DFT results

Within HSE06, orthorhombic AgTaO(SeO3)2 (Cmcm) is found to have a computed Eg (monolayer) of 3.86 eV.
monoclinic BiGaAl2Se6 (C2/c) was studied in r²SCAN+rVV10, where its computed Eg (monolayer) equals 2.37 eV, its computed minimum direct band gap of the monolayer equals 2.48 eV and its computed energy gap of an isolated layer including spin–orbit effects equals 1.76 eV.
Within HSE06, Mn2Br3Cl (C2/m) is found to have a computed Eg (monolayer) of 4.15 eV.
Within HSE06, monoclinic ZrSnF6 (P2/c) is found to have a computed Eg (monolayer) of 6.04 eV.